Calculated properties

LuBO$_{3}$ [Cmcm, No. 63]; r²SCAN; magnetic moment: 0.00 μB/formula unit
cesium potassium chromium fluoride CsK$_{2}$Cr$_{2}$F$_{9}$ [P-62c, No. 190]; PBE+U; total spin moment: 0.00 μB per formula unit
RbHgF4 [C2/c]; r²SCAN; total magnetic moment: 0.00 μB per formula unit
lithium iron telluride Li$_{2}$FeTe$_{2}$ [C2/m, No. 12]; r²SCAN; net moment per formula unit: 0.00 μB